First-principles data

Q: What does GW (G0W0 from r2SCAN) give for Pb substituting for Mg in akimotoite (MgSiO3) [R-3] (1 in 8)?
A: The calculated widest gap near the Fermi level is 6.787 eV and the calculated gap between filled and empty levels is 6.787 eV.
Experimentally, undoped MgSiO3 (enstatite, Pbca) has a band gap of 8.8 eV (300 K, normal-incidence specular reflectance).

Q: What does r2SCAN give for Sc6MnGa5 [Immm, #71]?
A: The site moments (Mn) is 3.79 μB.

Q: What does r2SCAN give for Ba4ZnNb3O12 [Im-3m]?
A: The colour CIELAB (L*) is 44, the colour CIELAB (a*) is -2, the colour CIELAB (b*) is -6 and the colour CIELAB (C*) is 6.

Task: estimate the r2SCAN+rVV10 with HSE06 band edges result for a trigonal Pr2O3 (0001)/cubic ZnTe (110) stack (remark: 4f levels left out).
Answer: valence offset (film less substrate) -1.83 eV and conduction offset (film less substrate) 1.33 eV

Q: What does r2SCAN with spin–orbit coupling give for D022 VPt3 [I4/mmm, #139]?
A: The orbital moments (spins along [1 −1 0], V) is 0.059 μB.

Task: estimate the r2SCAN+U result for KNpO2(CO3) [P63/mmc].
Answer: calculated least direct gap 2.64 eV and calculated band gap with spin-orbit coupling 2.46 eV

Task: estimate the PBEsol result for MnPtFeSn [F-43m] (at 4 GPa).
Answer: density of states within about 0.2 eV of the Fermi level 0.400 states/eV per atom, mean Fermi velocity 4.729 10⁵ m/s, spin polarisation near the Fermi level 51.56 % and largest spin moment on one atom 3.262 μB

Task: estimate the r2SCAN with spin–orbit coupling result for hole carriers in Sr2PtTeO6 [C2/m, #12].
Answer: Seebeck coefficient at 900 K (doping 1e+18 per cm³) 798 μV/K, Seebeck coefficient at 900 K (doping 1e+19 per cm³) 600 μV/K, Seebeck coefficient at 900 K (doping 1e+20 per cm³) 401 μV/K and Seebeck coefficient at 900 K (doping 1e+21 per cm³) 202 μV/K

Task: estimate the MACE-MPA-0 (machine-learned potential) result for Fe6Al2N [P4/mmm, #123].
Answer: formation energy -0.23 eV/atom

Task: estimate the r2SCAN+rVV10 result for ordered RbHg0.5Cd0.5Br3 [C2/m, #12].
Answer: nearest neighbours (Hg–Br) 2.62 Å, nearest neighbours (Cd–Br) 2.70 Å and nearest neighbours (Rb–Br) 3.47 Å

Task: estimate the r2SCAN result for Cs2HgF6 [P63mc].
Answer: energy above hull 0.0 meV/atom, cohesive energy 2.81 eV/atom, density 5.29 g/cm³ and formation energy with spin-orbit coupling -2.037 eV/atom

Task: estimate the r2SCAN+U result for La2Ni2O5 [P42/m, #84] (at a temperature of 300 K).
Answer: median free path (heat carriers) 76 nm, median speed (heat carriers) 3.1 km/s and median lifetime (heat carriers) 23 ps

Task: estimate the r2SCAN result for CaP4O11 [P21/c].
Answer: field gradient Vzz (Ca) -1.64 ×10²¹ V/m², field gradient's asymmetry (Ca) 0.32, quadrupole coupling size (Ca) 1.62 MHz and highest NQR line (Ca) 0.343 MHz

Task: estimate the r2SCAN+U+rVV10 result for Bi3Mn4O12(NO3) [P312, #149].
Answer: bulk modulus 100 GPa

Q: What does HSE06 give for α-Bi4(P2Se6)3?
A: The calculated least direct gap is 1.94 eV, the calculated band gap with spin-orbit coupling is 1.54 eV and the calculated least direct gap with spin-orbit coupling is 1.54 eV.

Task: estimate the r2SCAN+rVV10 with HSE06 band edges result for V_{Al} in ordered AlSb0.5As0.5 [I-42d, #122] (remark: further charges may be stable).
Answer: transition level above valence band (-2/-3) 1.40 eV and transition level below conduction band (-2/-3) 0.43 eV